Computed values

Formula & Symmetry & Theory & Remark & Result \\
\hline
Nb12CrAl5C6 & P-62m & r2SCAN & - & maximum on-site magnetic moment 3.37 Bohr magnetons; saturation magnetization 0.00 T; magnitude of the spin polarisation P at the Fermi energy 0.00 %; energy advantage of parallel spin alignment over the best alternative arrangement -36 meV per magnetic atom \\
(001) Ca8Ta11AsO38 surface & P2 & r2SCAN & - & γ_surf 1.08 J/m^2 \\
AuSO4 & Pbca & r2SCAN+rVV10 & - & theoretical band gap of the monolayer 2.27 eV; theoretical lowest single-layer direct bandgap 2.27 eV; theoretical energy gap of an isolated layer including spin–orbit effects 2.26 eV \\
1L MoTe2 in contact with ZrTe2 & - & r2SCAN+rVV10 with HSE06 band edges & this method failed a lab check: a barrier's change between two contacts, against spectra & n-SBH 1.17 eV; p-SBH 0.210 eV \\